First-principles data

r2SCAN predicts that Ga3NiLa2 in #69 has a g(EF) of 0.97 per eV per atom.
r2SCAN predicts that Ti4C2BiS in P-6m2 has a g(EF) of 0.45 per eV per atom.
r2SCAN predicts that Cr4NbZr in #216 has a g(EF) of 0.55 per eV per atom.
r2SCAN predicts that Cu2Sr3Si2 in #12 has a g(EF) of 0.54 per eV per atom.
r2SCAN predicts that NiHoGe3 in #65 has a g(EF) of 0.25 per eV per atom.
r2SCAN predicts that Zr10Ge6C in #162 has a g(EF) of 0.41 per eV per atom.
r2SCAN gives FeTi3 in #63 a g(EF) of 1.12 per eV per atom.
r2SCAN+rVV10 predicts that KTe2I8 in #12 has a g(EF) of 0.093 per eV per atom.
r2SCAN predicts that Ir3CoY2 in #166 has a g(EF) of 0.53 per eV per atom.
r2SCAN predicts that Zr4N in Pm-3m has a g(EF) of 0.82 per eV per atom.
r2SCAN gives ZnRhMn2 in #216 a g(EF) of 0.45 per eV per atom.
r2SCAN+rVV10 gives La6Sb3AsS2 in #12 a g(EF) of 0.37 per eV per atom.